intermetallic Sc₂TaFe [P4mm] was studied in r2SCAN+SOC, where its orbital moments (spins along c, Fe) equals 0.020 μB and its orbital moments (spins along a, Fe) equals 0.036 μB.
Within DD-r2SCANH with spin-orbit coupling, Si3As4 [P-43m] is found to have a calculated band gap of 0.97 eV.
Within r²SCAN, an Al/CdSe(101̄0) Schottky contact is found to have an interface energy of 0.486 J/m².
The (111̄) surface of Rb₈ZrMo₆O₂₄ (rubidium zirconium molybdenum oxide) [C2/m] (terminated by a half-occupied layer of O, with O beneath) was studied in r²SCAN, where its tensile surface stress averaged over directions equals -0.1 N/m.
Within r²SCAN, Na₂Li₂SeS [P4mm] is found to have a mean electron effective mass of 0.32 electron masses.
Within PBEsol+D3, MgPb₅ZnTe₇ (magnesium lead zinc telluride) [R3m] is found to have a mean electron effective mass of 0.53 electron masses.
Within HSE06+SOC, an In₀.₁₂₅Ga₀.₈₇₅As₀.₀₆₂₅Sb₀.₉₃₇₅/GaSb heterostructure (substrate: GaSb(001)) is found to have an electron barrier from the first layer into the second of 0.163 eV, a hole barrier from the first layer into the second of 0.013 eV, a calculated first layer's gap of 0.413 eV and a calculated second layer's gap of 0.589 eV.
Within r²SCAN, Ni₂PdSe₄ (nickel palladium selenide) [P1̄] is found to have an interband ε2 (0.5 eV) of 62, an interband ε2 (0.75 eV) of 46, an interband ε2 (1 eV) of 38, an interband ε2 (1.25 eV) of 29, an interband ε2 (1.5 eV) of 24 and an interband ε2 (2 eV) of 17.